DFT results

r2SCAN with spin–orbit coupling gives CB electrons in Ti2CaBa3O8 (P-3m1, #164) a thermoelectric power at 300 K and a carrier density of 1e+18 cm⁻³ of -644 μV K⁻¹, a thermoelectric power at 300 K and a carrier density of 1e+19 cm⁻³ of -448 μV K⁻¹, a thermoelectric power at 300 K and a carrier density of 1e+20 cm⁻³ of -263 μV K⁻¹ and a thermoelectric power at 300 K and a carrier density of 1e+21 cm⁻³ of -109 μV K⁻¹. r2SCAN predicts that Sr3In(BO3)3 (R-3) has an In 5s orbital occupancy per atom of 0.5, a barycentre of the filled part of the In 5s band referenced to the valence band edge Ev of -5.64 eV, an In 5p orbital occupancy per atom of 0.8, a barycentre of the filled part of the In 5p band referenced to the valence band edge Ev of -4.04 eV, a B 2p orbital occupancy per atom of 1.0 and a barycentre of the filled part of the B 2p band referenced to the valence band edge Ev of -4.01 eV.